Simulation summary

[vdW-DF-C09] Ti₄FeZn (P4/mmm, No. 123): unit cell volume (6 atoms) = 88.08 Å³
[SevenNet-l3i5 (machine-learned potential)] NiCuAs (P4/nmm, No. 129) (remark: doubtful: it relaxed to a cell whose proportions differ from the given one's by over 8%): unit cell volume = 81.54 Å³, number of atoms in the cell = 6, volume per atom = 13.59 Å³
[PET-OMat-S (machine-learned potential)] SrMgPdGe₂ (F222, No. 22): cell volume V (Z = 4) = 425.6 Å³
[DFT (r2SCAN)] Pd2Sn3Sb (R3m): cell volume (hexagonal axes, Z = 3) = 414.7 Å³
[revPBE] Cd₂SSe (P6̄m2, No. 187): unit cell volume = 91.51 Å³, number of formula units Z = 1
[B3LYP] Na₃Cu₂AuC₆ (C2/m, No. 12): conventional cell volume = 447.0 Å³, number of atoms in the cell = 24, volume per atom = 18.63 Å³
[DFT (r2SCAN)] VPd₉Bi₂ (P4/mmm, No. 123): cell volume (Z = 1) = 196.4 Å³
[MACE-MPA-0 (machine-learned potential)] Mg₅Cd₂O₇ (R3̄m, No. 166): unit-cell volume (hexagonal axes) = 451.4 Å³, number of formula units Z = 3
[optB88-vdW] TiS₂O₆ (P3̄m1, No. 164): unit-cell volume (Z = 1) = 121.5 Å³
[OFR2] BaPt₃Ni₂ (P6/mmm, No. 191): unit-cell volume = 102.9 Å³, number of atoms in the cell = 6
[PET-MAD-S 1.6 (machine-learned potential)] Cs₂NbBr₂I₄ (C2/m, No. 12): volume of the unit cell = 734.7 Å³, number of atoms in the cell = 18
[DFT (r2SCAN)] KMnO₄ (I4̄2m, No. 121): unit cell volume (12 atoms) = 211.7 Å³